Compound & Space group & Functional & Result \\
\hline
monoclinic UBiS4 & P2/m & r2SCAN+rVV10 & electron mass (along c) 3.1 m_e; electron mass (along b) 11 m_e \\
monoclinic NpPbCsTe3 & P21/m & r2SCAN+rVV10 & electron mass (along b) 0.14 m_e; electron mass (along a) 0.81 m_e; electron mass (normal to the ab plane) 12 m_e \\
tetragonal Zr2EuBaO6 & P4/mmm & r2SCAN & electron mass (in the ab plane) 0.48 m_e; electron mass (along c) 0.61 m_e \\
monoclinic K3AlP2O8 & C2/m & r2SCAN & electron mass (along b) 0.48 m_e; electron mass (at 10° from the normal to the bc plane) 0.50 m_e; electron mass (at 10° from c) 0.54 m_e \\
orthorhombic HfAg2K2Te4 & C222 & r2SCAN+rVV10 & electron mass (along a) 0.42 m_e; electron mass (along c) 0.56 m_e; electron mass (along b) 1.0 m_e \\
monoclinic H3O7UV & P21/c & r2SCAN+rVV10 & electron mass (along b) 3.1 m_e; electron mass (along c) 4.8 m_e \\
monoclinic Ta2Sr4O9 & P21/c & r2SCAN & electron mass (at 19° from a) 0.92 m_e; electron mass (along b) 1.2 m_e; electron mass (at 19° from the normal to the ab plane) 1.4 m_e \\
monoclinic Nd2GeO5 & P21/c & r2SCAN & electron mass (at 18° from the normal to the ab plane) 0.42 m_e; electron mass (along b) 0.49 m_e; electron mass (at 18° from a) 0.52 m_e \\